First-principles data

SrSnS₂ (strontium tin sulfide) [Pm, monoclinic] | r2SCAN+rVV10, averaged at 300 K | mean hole mass: 0.24 mₑ
hexagonal Y₂O₂S | a calculation of effective masses (r2SCAN on HSE06's structure, without spin-orbit coupling) | mean hole mass: 1.12 mₑ | density-of-states mass of the electrons: 1.09 mₑ | electron mass in the lightest direction: 0.64 mₑ | electron mass in the heaviest direction: 0.86 mₑ | electrons' distance to the next band at their edge: 2.39 eV | density-of-states mass of the holes: 3.03 mₑ
ZnSc2S4 [Fd-3m] | a calculation of effective masses (r2SCAN on HSE06's structure, without spin-orbit coupling) | mean hole mass: 0.80 mₑ | density-of-states mass of the electrons: 0.31 mₑ | electron mass in the lightest direction: 0.32 mₑ | electron mass in the heaviest direction: 0.32 mₑ | electrons' distance to the next band at their edge: 0.94 eV | density-of-states mass of the holes: 1.88 mₑ
Cs₂Te (cesium telluride) [Pnma, orthorhombic] | a calculation of effective masses (r2SCAN on HSE06+D3's structure, without spin-orbit coupling) | mean hole mass: 1.42 mₑ | density-of-states mass of the electrons: 0.35 mₑ | electron mass in the lightest direction: 0.31 mₑ | electron mass in the heaviest direction: 0.51 mₑ | electrons' distance to the next band at their edge: 0.19 eV | density-of-states mass of the holes: 1.79 mₑ